First-principles data

We ran r²SCAN+rVV10 on LiAgPdI6 in C2/c and found that its volume of the unit cell (36 atoms) is 1145 Å³ and its volume per atom is 31.81 Å³.
We ran PBE+D3(BJ) on CaFCl in P63/mmc and found that its volume of the unit cell is 109.3 Å³ and its number of atoms in the cell is 6.
When ordered Cd0.5Zn0.5S in P3m1 is calculated with DFT-PBEsol, the volume of the unit cell (4 atoms) is 87.71 Å³ and the volume per atom is 21.93 Å³.
We ran r²SCAN+rVV10 on In3ICl2 in Cmcm and found that its volume of the unit cell (24 atoms) is 777.1 Å³.
When WC-type HfN is calculated with DFT (LDA), the volume of the unit cell is 22.91 Å³ and the number of formula units Z is 1.
When PbLaO2Cl in Cmcm is calculated with r²SCANh, the volume of the unit cell (Z = 4) is 401.4 Å³.
When ScLaBaO4 in Aem2 is calculated with DFT-PBE, the volume of the unit cell (28 atoms) is 441.3 Å³.
We ran DFT-PBE on Ga3PAs2 in P3m1 and found that its volume of the unit cell is 138.4 Å³, its number of atoms in the cell is 6 and its volume per atom is 23.06 Å³.
When C8H9FN2O3 in P-1 is calculated with r²SCAN+D3(BJ), the volume of the unit cell (46 atoms) is 404.5 Å³.
We ran DFT-r2SCAN on monoclinic CoGe in C2/m and found that its volume of the unit cell (16 atoms) is 207.4 Å³ and its volume per atom is 12.97 Å³.
When TlAsSe2 in P2_1/c is calculated with LAK (remark: it relaxed far from the starting structure), the volume of the unit cell is 2058 Å³, the number of atoms in the cell is 64 and the volume per atom is 32.15 Å³.
When VAgRb2S4 in Fddd is calculated with B3LYP, the volume of the unit cell is 2004 Å³ and the number of atoms in the cell is 64.
When Ga3N2P in P3m1 is calculated with DFT-PBEsol, the volume of the unit cell (Z = 2) is 167.5 Å³.
We ran r²SCAN+rVV10 on Hf3Te5 in C2/c and found that its volume of the unit cell is 1832 Å³ and its number of atoms in the cell is 64.
We ran r²SCAN+D3(BJ) on SbAs3Se8 in Cm and found that its volume of the unit cell (Z = 2) is 611.8 Å³.
When AlCuAu2 in I-4m2 is calculated with EAM (force field) (remark: doubtful: it relaxed to a cell whose proportions differ from the given one's by over 8%), the volume of the unit cell is 125.5 Å³, the number of atoms in the cell is 8 and the volume per atom is 15.69 Å³.
When Ni2PCl in P3m1 is calculated with DFT-PBE, the volume of the unit cell (4 atoms) is 63.56 Å³ and the volume per atom is 15.89 Å³.
We ran DFT-HSE06 on TaTiCsO5 in Pnma and found that its volume of the unit cell is 498.2 Å³ and its number of formula units Z is 4.
When Ba4Pb3CrO12 in P2/m is calculated with PBE+U, the volume of the unit cell (Z = 1) is 308.2 Å³.
When ordered Al0.75Ga0.25Sb in P-43m is calculated with DFT (LDA), the volume of the unit cell is 225.8 Å³ and the number of atoms in the cell is 8.
When CrAgP2S6 in P2/c is calculated with DFT-r2SCAN, the volume of the unit cell (20 atoms) is 428.2 Å³.
We ran DFT-r2SCAN on MnPd2Au3 in Fddd and found that its volume of the unit cell (48 atoms) is 780.0 Å³ and its volume per atom is 16.25 Å³.
We ran DFT-PBEsol on VNb7O20 in Immm and found that its volume of the unit cell (Z = 4) is 1541 Å³.
We ran DFT-PBEsol on InGaPSb in Pmc21 and found that its volume of the unit cell is 213.7 Å³ and its number of formula units Z is 2.